Simulation summary

Compound, Space group, System, Functional, Result, measured
CsAgHgO2, C2/c, no spin, r2SCAN+rVV10, formation energy -0.78 eV per atom, -
scandium nickel silicide (Sc5NiSi2), Ima2, -, DFT (r2SCAN), density 3.67 g/cm³; energy above competing phases 26 meV/atom; cohesive energy 4.90 eV/atom; states at Fermi level 0.63 per eV per atom, -
monoclinic ScOF, P21/c, -, hybrid DFT (HSE06), computed band gap 6.40 eV, -
hafnium zirconium selenide (Hf2ZrSe6), P-31m, "sheet, layer count 4", r2SCAN+D3(BJ)-ATM, cleavage energy 0.28 J/m², -
vanadium phosphide (VP2), C2/m, -, DFT (PBEsol), "mean linear thermal expansion at 300 K in the full quasi-harmonic approximation by PBEsol 6.8 10⁻⁶/K; share of the other modes' expansion at 300 K that stiffening modes cancel, by PBEsol 0.0 %", -
Mg2Zr5Pt intermetallic, I4/mcm, -, DFT (r2SCAN), formation energy -0.15 eV per atom, -
magnesium mercury telluride (MgHg2Te3), I-4m2, -, HSE06@PBE, computed smallest direct gap 0.911 eV, -
Ba2OI2, Cmmm, -, GLLB-SC, computed smallest direct gap 5.008 eV, -
Nb-doped MoSe2 (10^19.2 cm⁻³) grown at 700 °C with an anion share of 0.7, -, -, VASP (PBEsol), log10 of the holes per cm³ 18.74; acceptor level 0.0840 eV; log10 of the solubility per cm³ 20.88; supersaturation -0.775 eV, -
MgGeN2, R3m, -0.75% biaxial strain in the (0001) plane, PET-MAD-S 1.6 (machine-learned potential), "energy relative to the unstrained cell 1.341 meV/atom; mean in-plane stress, positive in tension -2.519 GPa", -
chromium vanadium oxide (Cr3VO6), R3, -, r2SCAN+U, volume 9.8 Å³ per atom, -
potassium platinum arsenide (KPtAs), P213, -, r2SCAN+rVV10, density 6.97 g/cm³; cohesive energy 3.98 eV/atom; states at Fermi level 0.192 per eV per atom, -
ordered GeAs0.5P1.5, Pnma, -, DFT (r2SCAN), formation energy -0.01 eV per atom, -
Rh3Sb2S2, I213, -, DFT (r2SCAN), volume 18.7 Å³ per atom, -
tantalum niobium carbide (Ta2NbC3), P-6m2, "neutral Ta-site vacancy (V_Ta) (site 1 of 3), relative to the pure elements, supercell of 36 atoms", PET-OMAD-S (machine-learned potential), formation energy 5.35 eV, -
marcasite-type OsP2, -, -, DFT (r2SCAN), density 9.44 g/cm³; energy above competing phases -129 meV/atom; cohesive energy 5.57 eV/atom, density 9.47 g/cm³ (orthorhombic)
Nb2VCAs, Cmcm, -, DFT (r2SCAN), formation energy -0.67 eV per atom, -
Hf3SSe5, R3, "sheet, layer count 2", optB88-vdW, cleavage energy 0.38 J/m², -
ilmenite-type LiNbO3, R-3, -, hybrid DFT (HSE06), computed band gap 5.42 eV, "LiNbO3 (R3c): optical gap 3.72 eV (single crystal, undoped)"
FePO4, Fddd, -, DFT (r2SCAN), density 1.80 g/cm³; energy above competing phases 35 meV/atom; cohesive energy 5.31 eV/atom, "FePO4 (α, P3121): density 3.05 g/cm³ (298 K, average of five determinations, crystal structure)"
iron vanadium oxide (FeVO3), Cc, -, r2SCAN+U, density 5.05 g/cm³; energy above competing phases 78 meV/atom, -
TaPdAl intermetallic, P-62c, -, DFT (r2SCAN), volume 16.0 Å³ per atom, -
ordered Cs0.2Li0.8Cl, Pmmn, -, DFT (PBE), density 2.43 g/cm³; cohesive energy 3.31 eV/atom, -
LuHg2 intermetallic, P6/mmm, -, DFT (r2SCAN), computed band gap 0.00 eV, -